First-principles data

Within r2SCAN+rVV10, the AlLiTeSe(010) surface (Cc, monoclinic) is found to have a semilocal electron affinity χ = E_vac − EC of 3.27 eV and a surface ionization energy (IE) calculated with a semilocal XC functional of 6.02 eV.
the lanthanum orthoborate(101) surface (Pnma, orthorhombic) was studied in DFT-r2SCAN, where its semilocal electron affinity χ = E_vac − EC equals 0.61 eV and its surface ionization energy (IE) calculated with a semilocal XC functional equals 5.86 eV.
Within r2SCAN+rVV10, a (102)-oriented surface of iron zirconium ruthenium telluride FeZr₄Ru₃Te₄ (I-42m, tetragonal) is found to have a semilocal electron affinity χ = E_vac − EC of 2.45 eV and a surface ionization energy (IE) calculated with a semilocal XC functional of 3.75 eV.
the SbTeS₂(011) surface (P1, triclinic) was studied in r2SCAN+rVV10 (remark: a learned potential puts a cut that couldn't be used 0.09 J/m² lower), where its semilocal electron affinity χ = E_vac − EC equals 4.21 eV and its surface ionization energy (IE) calculated with a semilocal XC functional equals 4.94 eV.